First-principles data

Q: What does r2SCAN+rVV10 give for Zr7N8 (No. 12)?
A: The cell volume (30 atoms) is 377.1 Å³ and the volume per atom is 12.57 Å³.

Q: What does r2SCAN+rVV10 give for La2Yb2Te5 (No. 26)?
A: The cell volume V (72 atoms) is 2339 Å³.

Task: estimate the HSE06 hybrid DFT result for lanthanum tantalate (No. 88).
Answer: unit-cell volume 338.5 Å³ and number of atoms in the cell 24

Q: What does r2SCAN+rVV10 give for tyrrellite (CuCo2Se4)?
A: The volume of the unit cell is 973.3 Å³ and the number of formula units Z is 8.

Task: estimate the PET-OMat-S (machine-learned potential) result for CaPt2Cd (No. 225).
Answer: conventional cell volume (16 atoms) 309.7 Å³

Q: What does PBE0 give for LiTl11Pa4F32 (No. 6)?
A: The volume of the conventional unit cell (48 atoms) is 942.7 Å³ and the volume per atom is 19.64 Å³.

Task: estimate the GGA-PBEsol result for Sr2SnTiO6 (No. 225).
Answer: unit cell volume 503.4 Å³, number of formula units Z 4 and volume per atom 12.59 Å³

Q: What does GGA-PBEsol give for GaIn2Sb3 (No. 63)?
A: The volume of the unit cell (24 atoms) is 740.1 Å³ and the volume per atom is 30.84 Å³.

Q: What does revPBE give for IrCo2CuAl2 (No. 115) (remark: not the ground state; doubtful)?
A: The cell volume V is 95.27 Å³ and the number of formula units Z is 1.

Task: estimate the HSE06 hybrid DFT result for FeBe3 (No. 123) (remark: not the ground state; doubtful: it relaxed to a cell whose proportions differ from the given one's by over 8%).
Answer: cell volume V 35.09 Å³, number of atoms in the cell 4 and volume per atom 8.772 Å³

Task: estimate the r2SCAN meta-GGA result for Zr3PdSi3 (C2/m).
Answer: unit cell volume (Z = 4) 483.8 Å³

Task: estimate the GGA-PBEsol result for SrCaNb2O6 (No. 225).
Answer: conventional cell volume (40 atoms) 511.8 Å³

Task: estimate the GGA-PBEsol result for Sn2PbTe3 (No. 164).
Answer: unit cell volume 194.2 Å³ and number of atoms in the cell 6

Task: estimate the r2SCAN meta-GGA result for ScPdAs (No. 216).
Answer: conventional cell volume 227.4 Å³ and number of formula units Z 4

Task: estimate the GGA-PBEsol result for Ti4MoPd3 (No. 123).
Answer: unit cell volume (Z = 1) 122.2 Å³

Q: What does r2SCAN meta-GGA give for Ru6Si (R-3m)?
A: The volume of the unit cell (hexagonal axes) is 280.1 Å³ and the number of formula units Z is 3.